Simulation summary

According to r2SCAN+rVV10 with HSE06 band edges, rhombohedral BaGeF6(11-20) with a cubic Cs2PtCl6(111) overlayer has a valence offset (film less substrate) of 3.01 eV and a conduction offset (film less substrate) of -2.39 eV.

At the r2SCAN+rVV10 with HSE06 band edges level, rhombohedral NaYS2(0001) with a cubic BaSnO3(100) overlayer, fit 3 shows a valence offset (film less substrate) of -1.29 eV and a conduction offset (film less substrate) of -1.89 eV.

According to r2SCAN+rVV10 with HSE06 band edges, R-3c TeO3(11-20) on F-43m InP(110) has a valence offset (film less substrate) of -2.52 eV and a conduction offset (film less substrate) of -0.75 eV.

At the r2SCAN+rVV10 with HSE06 band edges level, P-4m2 InGaP2(100) [zincblende (110)] on I-42d CuAlSe2(110) shows a valence offset (film less substrate) of 0.30 eV and a conduction offset (film less substrate) of -0.23 eV.

At the r2SCAN+rVV10 with HSE06 band edges level, trigonal BaMg2As2(0001) with a cubic Li2Te(111) overlayer shows a valence offset (film less substrate) of -0.978 eV and a conduction offset (film less substrate) of 0.369 eV.

According to r2SCAN+rVV10 with HSE06 band edges, tetragonal NaMgAs(001) with a rock-salt LiF(100) overlayer has a valence offset (film less substrate) of -6.34 eV and a conduction offset (film less substrate) of 3.76 eV.

According to r2SCAN+rVV10 with HSE06 band edges, orthorhombic Sb2S3(100) with a rhombohedral LaAlO3(10-14) overlayer has a valence offset (film less substrate) of -1.95 eV and a conduction offset (film less substrate) of 1.51 eV.

According to r2SCAN+rVV10 with HSE06 band edges, Pnma GeSe(001) on Fm-3m PoO2(110) has a valence offset (film less substrate) of 1.38 eV.

According to r2SCAN+rVV10 with HSE06 band edges, Pnma MoO3(100) on R-3m YOF(0001) has a valence offset (film less substrate) of -2.01 eV and a conduction offset (film less substrate) of -5.47 eV.

At the r2SCAN+rVV10 with HSE06 band edges level, R-3c Ga2O3(01-12) on 4H SiC(11-20) shows a valence offset (film less substrate) of -2.31 eV and a conduction offset (film less substrate) of -0.82 eV.

According to r2SCAN+rVV10 with HSE06 band edges, tetragonal SnO2(100) with an orthorhombic Rb2PtS2(001) overlayer has a valence offset (film less substrate) of 3.05 eV and a conduction offset (film less substrate) of 2.61 eV.

At the r2SCAN+rVV10 with HSE06 band edges level, α-BiNbO4(010) with a cubic Si(110) overlayer shows a valence offset (film less substrate) of 2.51 eV.

At the r2SCAN+rVV10 with HSE06 band edges level, cubic BaSe(100) with a cubic CdSe(110) overlayer shows a valence offset (film less substrate) of 0.248 eV and a conduction offset (film less substrate) of -1.03 eV.

According to r2SCAN+rVV10 with HSE06 band edges, cubic BeS(110) with a cubic GaP(110) overlayer has a valence offset (film less substrate) of 1.52 eV and a conduction offset (film less substrate) of -0.35 eV.

According to r2SCAN+rVV10 with HSE06 band edges, tetragonal CdSnAs2(110) with a tetragonal AlInAs2(100) [zincblende (110)] overlayer (remark: not checked against measurements) has a valence offset (film less substrate) of -0.32 eV and a conduction offset (film less substrate) of 0.89 eV.

At the r2SCAN+rVV10 with HSE06 band edges level, cubic CsHgF3(110) with a hexagonal CdS(11-20) overlayer, fit 2 shows a valence offset (film less substrate) of 0.890 eV and a conduction offset (film less substrate) of 0.751 eV.